Simulation summary

Crystal, Space group, System, Functional, Remark, Result, expt.
Y3Mg2C, Cmmm, -, DFT (r2SCAN), -, principal component of the electric field gradient at the magnesium site 1.61 ×10²¹ V/m²; asymmetry parameter η of the Mg EFG tensor 0.06; Mg NQCC (absolute value) 7.73 MHz; highest-frequency Mg NQR line 2.32 MHz; principal component of the electric field gradient at the carbon site 0.76 ×10²¹ V/m²; asymmetry parameter η of the C EFG tensor 0.46, -
Sn3SeTe2, P-3m1, +0.5% strain applied along the [0001] axis, AM05, without LO-TO splitting, maximum zone-center phonon frequency (no LO-TO splitting) 145 cm-1, -
Ca3GaO, Pm-3m, -, DFT (r2SCAN), -, d(log moment)/d(log volume) 0.47; modulus of hydrostatic compression 55.9 GPa, -
Ag2MnSnS4, I-42m, -, DFT (r2SCAN), -, average frequency weighted by the Ag partial VDOS 66 cm-1; average frequency weighted by the Mn partial VDOS 155 cm-1; average frequency weighted by the Sn partial VDOS 140 cm-1; average frequency weighted by the S partial VDOS 242 cm-1, -
C3BrN, P21/m, at 8 GPa, PET-MAD-S 1.6+D3(BJ) (machine-learned potential), -, volume 14 Å^3/atom, -
TiNBr/ZrNBr van der Waals heterostructure, -, -, r2SCAN+rVV10 with HSE06 band edges, this method failed a lab check: barrier for holes, valence band offset Ev(bottom layer) − Ev(top layer) -0.054 eV, -
bcc Fe, -, -, DFT (r2SCAN), -, average linear thermal expansivity at room temperature 11.9 ppm/°C; linear thermal expansivity α averaged over the range 300–1000 K 12.8 ppm/°C; fully quasi-harmonic thermal expansion coefficient at room temperature 12.6 ppm/°C; electronic contribution to the thermal expansion coefficient 0.2 ppm/°C; Gruneisen constant at room temperature 1.88; thermal pressure slope αV·KT at room temperature 6.1 MPa/K, "linear thermal expansion coefficient = 11.7 10⁻⁶/K (bcc (alpha), 298 K), Grüneisen parameter = 1.59 (298 K)"
CrUSe3, Pnma, -, DFT (r2SCAN), -, ω_max 245 cm-1; average phonon frequency ⟨ω⟩ 134 cm-1; Debye temperature θD from the average phonon frequency 257 K; largest gap in the phonon spectrum 23 cm-1; ZPVE 24.9 meV/atom; specific heat at constant volume at 298 K 0.227 J/g·K, -
ordered Sc0.5Al0.5N, R3m, -, hybrid DFT (HSE06), -, calculated Eg (direct) 3.943 eV, -
CaLa2Se3, P-3m1, "(0001) facet, terminated by a half-occupied layer of Ca over Se", r2SCAN+rVV10, -, E_surf 1.1 J m-2, -
Ag2Sn3Te4, C2/m, -, r2SCAN+rVV10, -, elastic stiffness constant C44 17.0 GPa; elastic stiffness constant C55 25.1 GPa; elastic stiffness constant C66 47.4 GPa; elastic stiffness constant C15 8.7 GPa; elastic stiffness constant C25 11.5 GPa; elastic stiffness constant C35 0.2 GPa, -
Rb2BiSbO4, C2, -, DFT (r2SCAN), -, E above hull 7 meV/atom; cohesive energy of the solid 3.76 eV atom⁻¹; mass density 5.55 g/cm3; heat of formation with spin-orbit effects included -1.501 eV atom⁻¹, -
Mg3Pd3Au2, Pmmm, -, DFT (r2SCAN), -, R at λ = 450 nm 58 %; R at λ = 550 nm 61 %; R at λ = 633 nm 67 %; R at λ = 650 nm 68 %, -
L21 Zr2TiAl, -, -, DFT (r2SCAN), -, ε2^inter(0.5 eV) 33; ε2^inter(0.75 eV) 24; ε2^inter(1 eV) 24; ε2^inter(1.25 eV) 33; ε2^inter(1.5 eV) 22; ε2^inter(2 eV) 20, -
CsRb8AuO, Cmcm, -, DFT (r2SCAN), -, mass density 2.24 g/cm3; energy relative to competing phases 59 meV/atom; cohesive energy of the solid 1.49 eV atom⁻¹; DOS(EF) 0.63 per eV per atom, -
Mg3Rh5, Cmmm, -, DFT (r2SCAN), -, net magnetization 0.0 μ_B/atom, -